First-principles data

Formula; Symmetry; Functional; Remark; Result
Cs2KRbHg2Te2; P4222; MACE-MPA-0 (machine-learned potential); -; "volume of the unit cell 677.9 Å³; number of formula units Z 2; volume per atom 42.37 Å³"
Ca4Cu2ZnSn5; Pm; r2SCAN; -; unit-cell volume (12 atoms) 288.4 Å³
Ta3Ni; Pm-3n; r²SCAN+rVV10; -; "conventional cell volume 128.7 Å³; number of atoms in the cell 8"
Fe3Rh; Pm-3m; rSCAN; not the ground state; "conventional cell volume 51.30 Å³; number of atoms in the cell 4; volume per atom 12.83 Å³"
Pb2SnTiO6; Pmm2; PW91; -; "unit cell volume 137.6 Å³; number of formula units Z 1"
GaIn2AlN4; Cmmm; SevenNet-0 (machine-learned potential); -; volume of the unit cell (16 atoms) 185.1 Å³
Li2SnSe3; Imm2; B3LYP; -; unit cell volume (12 atoms) 320.9 Å³
AgCuF6; C2; r2SCAN; -; unit cell volume (16 atoms) 192.2 Å³
ScHf2TaO8; I-4; PBEsol; -; "volume of the conventional unit cell 257.8 Å³; number of formula units Z 2"
Fe5Ir; Cmmm; r2SCAN; -; "unit cell volume (Z = 2) 148.3 Å³; volume per atom 12.36 Å³"
CaB2TeO6; P3_2; r2SCAN; -; "volume of the unit cell 711.0 Å³; number of formula units Z 6"
V7Co; Im-3m; HISS; -; "volume of the conventional unit cell 197.5 Å³; number of formula units Z 2"
Ge2ScSb3Se8; C222; PET-OMat-S (machine-learned potential); -; volume of the conventional unit cell (Z = 2) 731.5 Å³
NdO2; C2/m; r2SCAN; -; volume of the conventional unit cell (12 atoms) 171.8 Å³
RaSeO3; Pm-3m; r²SCAN+rVV10; -; "volume of the unit cell (Z = 1) 70.65 Å³; volume per atom 14.13 Å³"
TiSiO4; Cmmm; WC; -; unit cell volume (12 atoms) 110.1 Å³
BeSiO3; Cc; r2SCAN; -; "unit cell volume 210.6 Å³; number of formula units Z 4"
NbRu4Zn2Ge; P4/mmm; optB88-vdW; -; "unit cell volume 115.1 Å³; number of atoms in the cell 8"
Cu; Im-3m; PBE+D3; -; "unit cell volume 22.51 Å³; number of atoms in the cell 2"
PbSi5N8; I-4; GFN1-xTB (tight binding); -; "cell volume V (28 atoms) 317.8 Å³; volume per atom 11.35 Å³"
Sn2ZrO4; P4_2/mbc; MACE-MPA-0 (machine-learned potential); -; "conventional cell volume 500.0 Å³; number of atoms in the cell 28"
K4RuO4; C2/m; MACE-MPA-0 (machine-learned potential); -; "unit cell volume (18 atoms) 357.9 Å³; volume per atom 19.89 Å³"
Ru3Cu2NiAl6; Cmmm; PET-OMat-S (machine-learned potential); -; "unit cell volume (24 atoms) 317.6 Å³; volume per atom 13.23 Å³"
Sn2Ge3; C2/m; r2SCAN; -; "cell volume V 549.5 Å³; number of atoms in the cell 20"